Simulation summary

Q: What does r2SCAN give for the lanthanum cobalt gold nitride La5CoAu2N [Cmc2_1, No. 36]?
A: The N quadrupolar coupling magnitude is 0.473 MHz and the highest nuclear quadrupole resonance frequency of nitrogen is 0.422 MHz.

Q: What does PBEsol give for ScTiCu4GaAl [P4/mmm]?
A: The atomic volume is 13.7 Å³ per atom.

Q: What does PET-OMat-S (machine-learned potential) give for Pt2RbKCs2C4 [Cm, No. 8] ((010) plane strained biaxially by -3%, remaining dimensions unchanged)?
A: The lowest optical-branch frequency at the BZ center (negative for an imaginary mode) is -25.18 cm⁻¹.

Task: estimate the r²SCAN with HSE06 band edges result for an YGa contact to 6H-SiC (000-1) (remark: this method failed its lab check).
Answer: electron injection barrier 1.57 eV and hole injection barrier 1.34 eV